DFT results

B2 TaRu (Pm-3m) was studied in DFT (r2SCAN), where its Curie temperature equals 236 K, its mean field temperature equals 276 K, its Curie Weiss temperature equals 276 K and its magnon bandwidth equals 381 meV. Within DFT (r2SCAN), trigonal MgSr2RaSi2O8 (P-3m1) is found to have a mean Bader basin volume (Ra) of 25.5 Å³, a mean Bader basin volume (Sr) of 16.1 Å³, a mean Bader basin volume (Mg) of 4.5 Å³, a mean Bader basin volume (Si) of 2.8 Å³ and a mean Bader basin volume (O) of 14.9 Å³. Within DFT (r2SCAN), monoclinic Pd3Sc2Ge2 (C2/m) is found to have a unscreened plasma energy of free electrons of 3.02 eV, a least unscreened plasma energy over polarisations of 2.63 eV, a lowest plasmon of 14.01 eV, a sunlight absorbed by an opaque piece of 44 %, a daylight through a 10 nm film of 24 % and a width of hyperbolic range of 0.00 eV. Within hybrid DFT (HSE06), tetragonal NiAg2Sr2O2Se2 (I4/mmm) is found to have a calculated least direct gap of 1.71 eV. orthorhombic Rh6Mg5Si (Cmmm) was studied in DFT (r2SCAN), where its nearest neighbours (Rh–Si) equals 2.51 Å and its nearest neighbours (Mg–Rh) equals 2.59 Å. Within r2SCAN+U+rVV10, Sr2Fe2O5 (Ima2) is found to have a largest atomic moment of 3.89 μB, a magnetisation of 0.00 T and a lead of parallel spins over the best other order of -242 meV per magnetic atom. In the lab, Sr2Fe2O5 (Pnma) shows an ordered moment of 4.5 μB (for Fe, 77 K). Within DFT (r2SCAN), orthorhombic Rh2NiBa2 (Immm) is found to have a nearest neighbours (Ni–Rh) of 2.57 Å and a nearest neighbours (Ba–Rh) of 3.22 Å. Within r2SCAN+U, monoclinic ZrCrCa2O6 (P2_1/c) is found to have a nearest neighbours (Cr–O) of 1.90 Å, a nearest neighbours (Zr–O) of 2.06 Å and a nearest neighbours (Ca–O) of 2.35 Å. C15H10ClFO (P-1) was studied in r2SCAN+rVV10, where its energy above hull equals 231 meV/atom, its cohesive energy equals 5.28 eV/atom and its density equals 1.54 g/cm³. tetragonal RhCo2Si2 (P4/mbm) was studied in DFT (r2SCAN), where its colour CIELAB (L*) equals 69, its colour CIELAB (a*) equals 2, its colour CIELAB (b*) equals 2 and its colour CIELAB (C*) equals 3. NaTlW2O8 (P2/c) was studied in hybrid DFT (HSE06), where its calculated least direct gap equals 3.94 eV, its calculated band gap with spin-orbit coupling equals 3.91 eV and its calculated least direct gap with spin-orbit coupling equals 3.94 eV. Within DFT (r2SCAN), monoclinic GaZnMg (C2/m) is found to have an interband ε2 (3 eV) of 14 and an interband ε2 (5 eV) of 2.6.